Calculated properties

Mg3Al2Si3O12 in Ia-3d / rev-vdW-DF2 / unit-cell volume 1526 Å³ / number of atoms in the cell 160
L12 Fe3Pd / EAM (force field) / unit-cell volume 50.71 Å³ / number of atoms in the cell 4
YPd2Si2 in I4/mmm / PET-OMAD-S (machine-learned potential) / unit-cell volume (10 atoms) 166.3 Å³
Zr2WMo3N6 in P312 / r2SCAN / unit-cell volume 128.2 Å³ / number of formula units Z 1 / volume per atom 10.68 Å³
SnPtS4 in P2/m / LDA / unit-cell volume (6 atoms) 116.5 Å³
Li2HfO3 in C2/m / LDA / unit-cell volume (24 atoms) 230.8 Å³
Fe5Mn3 in I4/mmm / r2SCAN / unit-cell volume (Z = 2) 188.4 Å³
GeSiSe3 in C2/m / r2SCAN+D4 / unit-cell volume 509.6 Å³ / number of formula units Z 4
AlH7B2P2O13 in C2/c / r2SCAN / unit-cell volume (Z = 4) 872.0 Å³
TlPS3 in Immm / r2SCAN / unit-cell volume (20 atoms) 511.8 Å³
TlLa2CuSe4 in Cmcm / r2SCAN+rVV10 / unit-cell volume 905.9 Å³ / number of atoms in the cell 32 / volume per atom 28.31 Å³
YSc2InN4 in I-4m2 / PBEsol / unit-cell volume (Z = 2) 198.0 Å³
baddeleyite-type TiO2 / HSE06 / unit-cell volume (12 atoms) 115.1 Å³
Al6MoO12 in R-3 / r2SCAN / unit-cell volume (hexagonal axes) 513.7 Å³ / number of formula units Z 3
LiEuPSe4 in Ama2 / optB86b-vdW / unit-cell volume 693.0 Å³ / number of atoms in the cell 28 / volume per atom 24.75 Å³
Na3SbTe3 in P2_13 / r2SCAN+rVV10 / unit-cell volume 865.8 Å³ / number of formula units Z 4
BaI2 in P-62m / r2SCAN+rVV10 / unit-cell volume 373.0 Å³ / number of atoms in the cell 9
AlInPAs in R3m / GFN1-xTB (tight binding) / unit-cell volume (hexagonal axes, 12 atoms) 284.0 Å³
SrNi2Ge2 in I4/mmm / PBEsol / unit-cell volume (Z = 2) 173.4 Å³ / volume per atom 17.34 Å³
ZrS2 in R-3m / r2SCAN+D3(BJ) / unit-cell volume (hexagonal axes, Z = 3) 209.1 Å³
KTiS2 in R3m / r2SCAN / unit-cell volume (hexagonal axes) 246.9 Å³ / number of formula units Z 3
Na2SnSi2O7 in P-1 / r2SCAN / unit-cell volume 285.6 Å³ / number of atoms in the cell 24
PbSn2Po3 in Immm / r2SCAN+rVV10 / unit-cell volume 416.3 Å³ / number of atoms in the cell 12
Sc8PSe3S3 in R-3m / r2SCAN / unit-cell volume (hexagonal axes) 893.7 Å³ / number of atoms in the cell 45 / volume per atom 19.86 Å³